Computed values

r²SCAN predicts that LaNi4In intermetallic (F-43m) has a cell volume of 363.8 Å³ and a number of atoms in the cell of 24.

HISS gives Cl1 Sb1 Te2 Zn1 (C2/m) a volume of the conventional unit cell of 586.2 Å³, a number of formula units Z of 4 and a volume per atom of 29.31 Å³.

GGA-PBEsol predicts that manganese vanadium sulfide (Mn2VS4) (C2/m) has a cell volume V (14 atoms) of 199.5 Å³ and a volume per atom of 14.25 Å³.

rSCAN predicts that Br1 Pb1 Te1 Tl1 (R3m) has a unit cell volume (hexagonal axes) of 438.3 Å³ and a number of atoms in the cell of 12.

rev-vdW-DF2 gives cesium silver aluminum chloride (Cs2AgAlCl6) (Fm-3m) a unit cell volume of 1071 Å³ and a number of formula units Z of 4.

PET-MAD-S 1.6 (machine-learned potential) predicts that Cd3 S2 Se1 (P3m1) has a volume of the unit cell (12 atoms) of 317.4 Å³.

r²SCAN predicts that vanadium monoboride (Pnma) has a volume of the conventional unit cell of 71.96 Å³, a number of atoms in the cell of 8 and a volume per atom of 8.995 Å³.

r²SCAN predicts that yttrium niobium carbide (YNb3C3) (Cm) has a conventional cell volume of 585.1 Å³ and a number of formula units Z of 6.

PET-OMAD-S (machine-learned potential) gives cobalt monosilicide (P21/c) a volume of the conventional unit cell of 84.66 Å³ and a number of formula units Z of 4.

HSE gives TaSi (Pnma) a volume of the unit cell of 121.0 Å³, a number of formula units Z of 4 and a volume per atom of 15.13 Å³.

MACE-MPA-0 (machine-learned potential) predicts that iron palladium carbide (Fe3PdC) (Pm-3m) has a volume of the conventional unit cell (Z = 1) of 56.28 Å³.

GGA-PBEsol gives CuAlTe2 (Pmn21) a volume of the conventional unit cell of 216.4 Å³, a number of atoms in the cell of 8 and a volume per atom of 27.06 Å³.

DFT-LDA gives palladium aluminum selenide (PdAl2Se4) (I-42m) a unit cell volume (Z = 2) of 319.0 Å³ and a volume per atom of 22.79 Å³.

r2SCAN+SOC predicts that ZrTiCu2Si4 (P4mm) has a cell volume of 116.2 Å³, a number of atoms in the cell of 8 and a volume per atom of 14.52 Å³.

r²SCAN predicts that cadmium indium iridium sulfide (CdInIrS4) (Imma) has a cell volume V of 589.7 Å³ and a number of formula units Z of 4.

r²SCAN gives Ti2PdNi3Al2 intermetallic (P3m1) a unit cell volume (8 atoms) of 110.1 Å³ and a volume per atom of 13.76 Å³.